r2SCAN gives K2C2O4 (Pbam) a unit cell volume (Z = 2) of 226.9 Å³.
PBE gives GaInO3 (R3c) a unit cell volume (hexagonal axes, 30 atoms) of 344.1 Å³ and a volume per atom of 11.47 Å³.
PET-OMat-S (machine-learned potential) predicts that orthorhombic CdZnGe$_4$O$_{10}$ (Amm2) has a volume of the conventional unit cell of 376.7 Å³, a number of atoms in the cell of 32 and a volume per atom of 11.77 Å³.
PBEsol predicts that tetragonal GeTi$_2$SnO$_6$ (P4/mmm) has a conventional cell volume of 115.8 Å³ and a number of atoms in the cell of 10.